clinopyroxene MgCaSi2O6, phosphorus at the silicon position by HSE06 → E(+1/-1) - E_VBM 5.03 eV, E_CBM - E(+1/-1) 1.97 eV
MgRhPdSb (magnesium rhodium palladium antimonide) (space group F-43m, no. 216) by r²SCAN → unscreened Drude ħω_p 5.65 eV, lowest bulk plasmon energy 17.27 eV, solar absorptance at zero transmittance 44 %, T_lum (film thickness 10 nm) 40 %, average interband contribution to Im(ε) in the 800–2500 nm range 15
Sr6PS2Br3 (space group C2/m, no. 12) by r2SCAN+rVV10 → nearest-neighbour Sr–P distance 2.94 Å, nearest-neighbour Sr–S distance 2.96 Å, nearest-neighbour Sr–Br distance 3.20 Å
MnTiS4 (manganese titanium sulfide) (space group P2/m, no. 10) by r2SCAN+rVV10 (remark: has imaginary modes; may be too low, without LO-TO splitting) → frequency of the highest phonon mode 390 cm⁻¹
La3IrSb (lanthanum iridium antimonide) (space group Pnma, no. 62) by r2SCAN+rVV10 → worst-axis ρ_0λ 54.6 ×10⁻¹⁶ Ω m²
FeTaTe4 (iron tantalum telluride) (space group C2/m, no. 12) by HSE06 → calculated bandgap 0.00 eV
intermetallic Y3ZrRh4 (space group P4/mmm, no. 123), neutral vacancy on the yttrium sublattice (14-fold site), supercell size: 32 atoms by HSE06 → DOS near E_F (about ±0.4 eV) 0.414 states/eV per atom
intermetallic YMg11Zn (space group C2/m, no. 12) by r²SCAN → mean atoms-in-molecules (AIM) charge on Y 1.34 e, mean atoms-in-molecules (AIM) charge on Mg 0.75 e, mean atoms-in-molecules (AIM) charge on Zn -4.99 e
intermetallic CaZn10In (space group Pmmm, no. 47) by r²SCAN → elastic modulus c44 11.5 GPa, elastic modulus c55 27.6 GPa, elastic modulus c66 22.7 GPa
HfRuTe (hafnium ruthenium telluride) (space group F-43m, no. 216) by r²SCAN → mean onsite force constant of the hafnium atoms 197 N/m, mean onsite force constant of the ruthenium atoms 210 N/m, mean onsite force constant of the tellurium atoms 188 N/m
intermetallic Mg2Sc2Co (space group I4/mmm, no. 139) by PBEsol+SOC → net magnetization 0.13 μB/atom
Cs4Ga2Se5 (cesium gallium selenide) (space group P-1, no. 2) by r2SCAN+rVV10 → Cs 5p PDOS per atom integrated over occupied states 6.0, barycentre of the filled part of the Cs 5p band referenced to the valence band edge E_v -8.06 eV, Ga 4s PDOS per atom integrated over occupied states 1.0, barycentre of the filled part of the Ga 4s band referenced to the valence band edge E_v -6.56 eV, Ga 4p PDOS per atom integrated over occupied states 1.8, Se 4p PDOS per atom integrated over occupied states 4.9
IrGe2 (iridium germanide) (space group Pnnm, no. 58) by r²SCAN → mean Ir Bader volume 19.8 Å3, mean Ge Bader volume 15.8 Å3
MgCu4P3 (magnesium copper phosphide) (space group P4/mmm, no. 123) by r²SCAN → small-sphere absorption in water over the 400–700 nm range 8.9 μm²/μm³, small-sphere absorption in water over the 700–1350 nm range 10 μm²/μm³
SrBi2Nb2O9 (space group Cmc21), electrons by r2SCAN+SOC → Seebeck coefficient at 900 K and a carrier concentration of 1e+18 cm⁻³ -676 uV/K, Seebeck coefficient at 900 K and a carrier concentration of 1e+19 cm⁻³ -478 uV/K, Seebeck coefficient at 900 K and a carrier concentration of 1e+20 cm⁻³ -280 uV/K, Seebeck coefficient at 900 K and a carrier concentration of 1e+21 cm⁻³ -98 uV/K
Sr0.969Cr0.031O (space group Fm-3m, no. 225), disordered solid solution by r²SCAN → formation enthalpy -2.92 eV per atom
CaAg2GeF8 (space group P2/m) by r2SCAN shifted to the HSE06 gap → static refractive index n(0) 1.52, optical dielectric constant 2.31, refractive index at a wavelength of 589 nm 1.53, birefringence Δn at long wavelengths 0.027, 589 nm birefringence 0.028, ν_d 56
WRb2Br2Cl4 (space group I4/mmm, no. 139) by r2SCAN+U+rVV10 → incompressibility 18 GPa
Sc2AsBi (space group P4/mmm) by PBEsol → volume per atom 23.1 Å³/atom
Cu2TiS4 (space group Imma), (101) surface, ending in half a plane of S over Cu and, on the other side, ending in half a plane of S over S by r²SCAN → γ_avg 0.61 J/m2, average tensile surface stress (τ_11 + τ_22)/2 0.3 N/m
intermetallic ZrAg2 (space group Cmcm, no. 63) by r²SCAN → site-averaged Zr spin moment (incl. induced contributions) 0.65 μB
Y2PdGa (space group P4/mmm) by r²SCAN → volume per atom 22.1 Å³/atom
HgVO3 (space group P-1) by r2SCAN+rVV10 → electron band mass 1.90 mₑ
Hf2TiO6 (space group P21/c) by r²SCAN → electron self-trapping energy 0.65 eV, electron polaron level below the CBM 1.40 eV, energy gain from electron self-localization on a metal or metalloid atom 0.65 eV
intermetallic MnPd10(001) surface (space group C2/m, no. 12), 17.7 Å slab by r²SCAN → net magnetization 0.70 μB/atom
SrPuH2Cl8 (space group C2/m) by r2SCAN+rVV10 → electric field gradient (EFG) V_zz at strontium nuclei -6.24 ×10²¹ V/m², electric field gradient asymmetry η at the strontium nucleus 0.70, magnitude of C_Q(Sr) 46.1 MHz, Sr NQR frequency ν_NQR (highest line) 7.36 MHz, electric field gradient (EFG) V_zz at hydrogen nuclei 1.66 ×10²¹ V/m², electric field gradient asymmetry η at the hydrogen nucleus 0.04
cubic SrTiO3 (110) on top of hexagonal InGaO3 (11-20) by r2SCAN+rVV10 with HSE06 band edges → valence band lineup (SrTiO3 measured from InGaO3) 0.760 eV, conduction band lineup (SrTiO3 measured from InGaO3) 0.798 eV
K3ScIn2O6 (space group C2/m) by r²SCAN → formation enthalpy -2.20 eV per atom
RbRuS2O8 (space group C2/m, no. 12) by r²SCAN → energy above the convex hull 0.0 meV atom⁻¹, atomization energy per atom 4.47 eV per atom, mass per unit volume 3.64 g/cm3
Pd2As (space group Cmc21) by r2SCAN+SOC (remark: The undoped crystal's own electrons and holes change the coefficient by 10 μV/K or more up to 10²¹ per cm³ at 300 K, up to 10²¹ at 600 K and up to 10²¹ at 900 K, and the second set's often at heavier doping and lower temperature too. Those values, of which some even have their sign reversed, hang on the overlap, and on giving electrons and holes the same relaxation time. r2SCAN can close a real gap. HSE06 gives these bands no gap) → Seebeck tensor component S_cc at 300 K without doping -11 uV/K, Seebeck tensor component S_cc at 600 K without doping -8 uV/K, Seebeck tensor component S_cc at 900 K without doping -5 uV/K
intermetallic HoAuSn (space group F-43m, no. 216), electrons as charge carriers by r2SCAN+SOC (remark: The undoped crystal's own electrons and holes change the coefficient by 10 μV/K or more up to 10²⁰ per cm³ at 300 K, up to 10²⁰ at 600 K and up to 10²⁰ at 900 K, and the second set's often at heavier doping and lower temperature too. Those values hang on the overlap, and on giving electrons and holes the same relaxation time. r2SCAN can close a real gap. In the DFT code and without spin-orbit coupling, HSE06 gives these bands a gap of 0.21 eV) → peak τ-scaled power factor σS²/τ at 300 K under the constraint abs(S) ≥ 100 μV K⁻¹ 12 ×10¹⁰ W/(m K² s)
CdRbSbCl6 (space group P312, no. 149) by BLYP → calculated smallest direct gap 3.571 eV